Simulation summary

Formula & Symmetry & Case & Functional & Result \\
\hline
Nb2CaSr3O9 & No. 14 & - & r²SCAN shifted to the HSE06 gap & refractive index at 589 nm (at 9° from a) 2.04; refractive index at 589 nm (along b) 2.08; refractive index at 589 nm (nearly perpendicular to the ab plane) 2.08 \\
ZnSiSO2 & No. 26 & at a pressure of 4 GPa & rVV10 & computed smallest direct gap 1.645 eV \\
SnGaY & No. 156 & - & r2SCAN meta-GGA & interband ε2 (0.5 eV) 28; interband ε2 (0.75 eV) 37; interband ε2 (1 eV) 40; interband ε2 (1.25 eV) 31; interband ε2 (1.5 eV) 26; interband ε2 (2 eV) 21 \\
W3Ti5CN3 & No. 44 & - & r2SCAN meta-GGA & longest distance from N to its first shell of neighbours 2.140 Å \\
CoYSi2(10-14) surface & No. 166 & spin-paired calculation & r2SCAN meta-GGA & work function 4.27 eV \\
ReBa2LiN4 & No. 11 & N_i center & r²SCAN with HSE06 band edges & zero phonon line (electron capture at charge +1) 1.54 eV; relaxation energy (electron capture at charge +1) 0.65 eV; mean phonon energy (electron capture at charge +1) 92 meV; classical barrier to nonradiative capture (electron capture at charge +1) 0.31 eV; emission peak if radiative (electron capture at charge +1) 0.89 eV; emission width at 300 K (electron capture at charge +1) 0.59 eV \\
SnCu2S2 & No. 6 & - & r2SCAN meta-GGA & mean Bader basin volume (Cu) 13.9 Å³; mean Bader basin volume (Sn) 25.0 Å³; mean Bader basin volume (S) 23.3 Å³ \\
K2TlAsCl6 & R3 & neutral Tl-on-K antisite (site 1 of 2), 30-atom cell & DD-r²SCANH & computed widest gap near the Fermi level 3.748 eV; computed gap between filled and empty levels 3.748 eV \\
stibnite Sb2S3 & - & O_S center, multiplicity 4, Wyckoff letter c, fractional position 0.2, 0.25, 0.31 & r²SCAN+rVV10 with HSE06 band edges & emission width at 300 K (hole capture at charge -2) 0.41 eV \\
HfSi on Si(001), with segregated Mo & - & - & r2SCAN meta-GGA & interface energy 1.52 J/m² \\
SnHf2N MAX phase & No. 194 & - & r2SCAN meta-GGA & shear modulus 84 GPa; Young's modulus 216 GPa \\
K2BrCl8 & No. 2 & - & HSE06 hybrid DFT & sizes of the largest moments within atomic spheres (Br) 0.24 μB; sizes of the largest moments within atomic spheres (Cl) 0.16 μB \\